## Mg6STeSe4 in C2/m
PET-OMat-S (machine-learned potential) results
conventional cell volume (24 atoms): 512.3 Å³
volume per atom: 21.34 Å³

## B2AsSb in P3m1
PBE results
unit cell volume: 64.26 Å³
number of formula units Z: 1
volume per atom: 16.07 Å³